With PET-OMAD-S (machine-learned potential), we obtain for orthorhombic CaAl2S4 (Cccm) a ΔEf of -1.43 eV per atom.
With r²SCAN, we obtain for La3Pt8In (R3m) an In 5s PDOS per atom integrated over occupied states of 1.3, an In 5s-band center vs. EF (occupied states) of -5.37 eV, an In 5p PDOS per atom integrated over occupied states of 1.8 and an In 5p-band center vs. EF (occupied states) of -3.67 eV.
Calculations on tetragonal FePd2Au (P4/mmm) with r²SCAN yield a N(EF) with SOC of 0.42 per eV per atom.
With PBEsol+DMFT, we obtain for rhombohedral CoCu2Al2 (R3m) a largest long-lived d-shell local moment in the paramagnetic state of 0.476 Bohr magnetons and a highest instantaneous on-site magnetic moment of the d electrons of 1.487 Bohr magnetons.
Calculations on cubic ScPt2Sn (Fm-3m) with r²SCAN yield a reflectance dip wavelength of 450 nm and a reflectance at the dip of 30 %.
With r²SCAN, we obtain for FeAsSe (P21/c) a mh* (5° from a) of 1.9 m_0, an effective mass of holes in the b direction of 2.6 m_0 and a hole effective mass at 5° from the normal to the ab plane of 5.1 m_0.
Calculations on C10H14 (P21/c) with r2SCAN+rVV10 shifted to the HSE06 gap yield a n(589 nm) at 46° from the a axis of 1.57, a n (E ∥ b, λ = 589 nm) of 1.80 and a principal refractive index at 589 nm (axis inclined 10° to c) of 1.98.
Calculations on monoclinic LiSrAlF6 (P21/c) with r²SCAN yield a Sr quadrupolar coupling constant CQ (absolute value) of 43.6 MHz, a highest nuclear quadrupole resonance frequency of strontium of 6.68 MHz, a principal component of the electric field gradient at the aluminum site of -0.59 ×10²¹ V/m², an EFG asymmetry parameter η at the Al site of 0.91, an Al quadrupolar coupling constant CQ (absolute value) of 2.09 MHz and a highest nuclear quadrupole resonance frequency of aluminum of 0.561 MHz.
With r²SCAN, we obtain for triclinic Na6(AsF6)F6 (P-1) an E_hull of 57 meV per atom, an E_coh per atom of 3.63 eV per atom and a mass density of 2.88 g/cc.
With PET-OMat-S (machine-learned potential), we obtain for tetragonal VGeAs (I4mm) (remark: without LO-TO splitting) a highest Γ-point phonon frequency of 249 1/cm.
Calculations on orthorhombic RuIr3Ga4 (Pmmm) with r²SCAN yield a principal component of the electric field gradient at the ruthenium site of -4.77 ×10²¹ V/m², an EFG asymmetry parameter η at the Ru site of 0.21, a Ru quadrupolar coupling constant CQ (absolute value) of 53.1 MHz and a highest nuclear quadrupole resonance frequency of ruthenium of 15.8 MHz.
Calculations on monoclinic AuBS2 (C2/c) with r2SCAN+SOC yield a SOC-corrected r2SCAN band gap of 1.56 eV.